At the r²SCAN level, Li7NbO6 (space group R3) shows a ΔH$_f$ of -2.32 eV atom⁻¹.
At the r2SCAN+rVV10 level, Cs$_3$SbO$_4$ (space group Pnma) shows a ΔH$_f$ of -1.77 eV atom⁻¹.
At the r2SCAN+rVV10 level, Na$_3$PbIn$_3$I$_8$ (space group R$\bar{3}$m) shows a ΔH$_f$ of -0.91 eV atom⁻¹.
At the r²SCAN level, Mg$_2$NiGe (space group P6$_3$/mmc) shows a ΔH$_f$ of -0.26 eV atom⁻¹.
According to GGA-PBEsol, Pt3Zn4 (space group R-3m) has a ΔH$_f$ of -0.44 eV atom⁻¹.
According to TM, Ti2TaNbC3 (space group Cm) (remark: doubtful: it includes the strain energy of another functional's geometry) has a ΔH$_f$ of -0.83 eV atom⁻¹.
At the r²SCAN level, MgNi$_{15}$Sn$_4$ (space group P4/mmm) shows a ΔH$_f$ of -0.11 eV atom⁻¹.
At the r²SCAN level, In$_2$B$_2$PAs$_3$ (space group Cm) shows a ΔH$_f$ of 0.09 eV atom⁻¹.
At the r²SCAN level, Ta4AlB10 (space group P6/mmm) shows a ΔH$_f$ of -0.55 eV atom⁻¹.
According to r²SCAN, Ti$_3$VN$_4$ (space group I4/mmm) has a ΔH$_f$ of -1.78 eV atom⁻¹.
At the r²SCAN level, Sr$_5$Zn$_4$ (space group C2/m) shows a ΔH$_f$ of -0.15 eV atom⁻¹.
According to r2SCAN+rVV10, ZnIn$_2$Cl$_8$ (space group C2/m) has a ΔH$_f$ of -1.42 eV atom⁻¹.
At the HSE level, Cl (space group Cmce) shows a ΔH$_f$ of -0.03 eV atom⁻¹.
According to RPBE, calomel (HgCl) (remark: it relaxed far from the starting structure) has a ΔH$_f$ of -0.50 eV atom⁻¹. As measured, it has a formation enthalpy of -31.6 kcal/mol (298 K).
At the r²SCAN level, CuZnPtO$_4$ (space group Imma) shows a ΔH$_f$ of -0.97 eV atom⁻¹.
According to r²SCAN, MgIn$_2$Ga (space group P6$_3$/mmc) has a ΔH$_f$ of 0.06 eV atom⁻¹.
According to r²SCAN, CaPtSi (space group P2$_1$3) has a ΔH$_f$ of -1.07 eV atom⁻¹.
At the r2SCAN+rVV10 level, Cs3SmSb2 (space group Pccm) shows a ΔH$_f$ of -0.82 eV atom⁻¹.
According to r2SCAN+rVV10, Na$_4$SiGeO$_6$ (space group Cm) ((2+2) SL) has a ΔH$_f$ of -2.32 eV atom⁻¹.
According to r2SCANh, Sr$_2$YBiO$_6$ (space group Pn$\bar{3}$) has a ΔH$_f$ of -2.63 eV atom⁻¹.
According to r²SCAN, Sc4ZrO (space group C2/c) has a ΔH$_f$ of -1.05 eV atom⁻¹.
At the r2SCAN+U level, KGaUBr$_6$ (space group P$\bar{3}$1c) shows a ΔH$_f$ of -1.48 eV atom⁻¹.
According to r²SCAN, Y$_3$GaTe$_6$ (space group Cmc2$_1$) has a ΔH$_f$ of -1.32 eV atom⁻¹.
At the WC level, Cu7Ge (space group Fm-3m) shows a ΔH$_f$ of -0.01 eV atom⁻¹.
According to HSE, PtAuS$_2$ (space group P2/m) (remark: doubtful: it includes the strain energy of another functional's geometry) has a ΔH$_f$ of -0.26 eV atom⁻¹.
According to r2SCAN+rVV10, NiAs-type CoSe has a ΔH$_f$ of -0.24 eV atom⁻¹. Measurements on it find a formation enthalpy of -14.6 kcal/mol (298 K).
According to r²SCAN, Ti$_2$NbGe$_2$ (space group P4/mbm) has a ΔH$_f$ of -0.68 eV atom⁻¹.
According to DFT-LDA, Ba2Mg3Zn (space group R-3m) has a ΔH$_f$ of -0.09 eV atom⁻¹.
At the r²SCAN level, La$_5$Ni$_2$Ga$_3$ (space group Cmcm) shows a ΔH$_f$ of -0.53 eV atom⁻¹.
At the RPBE level, GaN shows a ΔH$_f$ of -0.30 eV atom⁻¹. As measured, GaN (P63mc) has a formation enthalpy of -160 kJ/mol, or -0.85 eV/atom.
According to r²SCAN, MgHf4N5 (space group I4/m) has a ΔH$_f$ of -1.83 eV atom⁻¹.
At the vdW-DF3-opt2 level, CaScGa (space group P4/nmm) shows a ΔH$_f$ of -0.43 eV atom⁻¹.